Computed values

Calculations on antiperovskite Sr3GeO (Pnma) (uniaxial [010] strain of -2.4%) with PBEsol0 (remark: doubtful: the k-mesh, or the interpolation on it, may be too coarse) yield a calculated lowest direct bandgap of 1.309 eV.
Calculations on the (0 0 1) surface of Ba3 Mg1 O9 Pb1 U1 (P4/nmm) with DFT (r2SCAN) yield a surface energy of 0.92 J/m^2.
Calculations on the Cr-Pd-Zn compound CrPd2Zn (Fmmm) with DFT (LDA) yield a calculated energy gap of 0.00 eV.
With DFT (r2SCAN), we obtain for the Ag(3d) photoemission peak of Ag1 P1 Se1 (Pnma) (reference: silver, in space group 225) a core-electron binding energy (CEBE) measured from the Fermi level of 368.34 eV, a BE shift of 0.04 eV, a core-level shift excluding final-state screening of -0.48 eV and a final-state relaxation component of ΔBE of 0.52 eV.